Calculated properties

Within PBEsol with the coupling to phonons, Th₃Be₂Si₃H (#189) is found to have a γ of 11.09 mJ/(mol K²).
Within PBEsol with the coupling to phonons, La₂YTh (#123) is found to have a γ of 31.87 mJ/(mol K²).
Within PBEsol with the coupling to phonons, Zr₃Ru₃As₂P (#189) is found to have a γ of 31.96 mJ/(mol K²).
Within PBEsol with the coupling to phonons, LaY (#166) is found to have a γ of 9.63 mJ/(mol K²).
Sc₃BSb (#221) was studied in PBEsol with the coupling to phonons, where its γ equals 7.67 mJ/(mol K²).
Within PBEsol with the coupling to phonons, KCu₂As₂ (#139) is found to have a γ of 4.59 mJ/(mol K²).
CaYIr₄ (#216) was studied in PBEsol with the coupling to phonons, where its γ equals 32.64 mJ/(mol K²).
SrCu₂GeAs (#107) was studied in PBEsol with the coupling to phonons, where its γ equals 3.65 mJ/(mol K²).
Within PBEsol with the coupling to phonons, NaTl₂Bi (#123) is found to have a γ of 12.28 mJ/(mol K²).
CuS2 (R-3m) was studied in PBEsol with the coupling to phonons, where its γ equals 4.36 mJ/(mol K²).
AcThBiSb (#160) was studied in PBEsol with the coupling to phonons, where its γ equals 6.16 mJ/(mol K²).
YPdSi₃ (#107) was studied in PBEsol with the coupling to phonons, where its γ equals 6.33 mJ/(mol K²).
Within PBEsol with the coupling to phonons, HfNb₄MoSn₂ (#115) is found to have a γ of 83.70 mJ/(mol K²).
LiY₂Ga (#225) was studied in PBEsol with the coupling to phonons, where its γ equals 7.08 mJ/(mol K²).
rocksalt ScBi was studied in PBEsol with the coupling to phonons, where its γ equals 1.03 mJ/(mol K²).
KCu2S2 (I4/mmm) was studied in PBEsol with the coupling to phonons, where its γ equals 8.53 mJ/(mol K²).
La₂Au (#36) was studied in PBEsol with the coupling to phonons, where its γ equals 11.63 mJ/(mol K²).
Within PBEsol with the coupling to phonons, Li₂AgIn (#216) is found to have a γ of 4.17 mJ/(mol K²).
NaSrAg4 (F-43m) was studied in PBEsol with the coupling to phonons, where its γ equals 7.89 mJ/(mol K²).
Within PBEsol with the coupling to phonons, LiRuGa₂ (#123) is found to have a γ of 2.51 mJ/(mol K²).
Li₂MgIn (#225) was studied in PBEsol with the coupling to phonons, where its γ equals 4.00 mJ/(mol K²).
Th₂PoTe (#225) was studied in PBEsol with the coupling to phonons, where its γ equals 4.90 mJ/(mol K²).
Within PBEsol with the coupling to phonons, LaCuSiH (P3m1) is found to have a γ of 6.58 mJ/(mol K²).
Within PBEsol with the coupling to phonons, Sc₂Be₂P₃ (#166) is found to have a γ of 3.47 mJ/(mol K²).
Ti₄CN₃ (#221) was studied in PBEsol with the coupling to phonons, where its γ equals 10.20 mJ/(mol K²).
Within PBEsol with the coupling to phonons, TiReSi (P-62m) is found to have a γ of 1.90 mJ/(mol K²).
Ti2NbAs (P42/mmc) was studied in PBEsol with the coupling to phonons, where its γ equals 26.93 mJ/(mol K²).
Ti₂Be₂Ge (#65) was studied in PBEsol with the coupling to phonons, where its γ equals 5.71 mJ/(mol K²).
Within PBEsol with the coupling to phonons, CaRh₆As₄ (#187) is found to have a γ of 18.53 mJ/(mol K²).
TiBe₅ (#191) was studied in PBEsol with the coupling to phonons, where its γ equals 7.93 mJ/(mol K²).
Sn₂AsSe (#166) was studied in PBEsol with the coupling to phonons, where its γ equals 13.96 mJ/(mol K²).
BaMg2 (Fd-3m) was studied in PBEsol with the coupling to phonons, where its γ equals 21.29 mJ/(mol K²).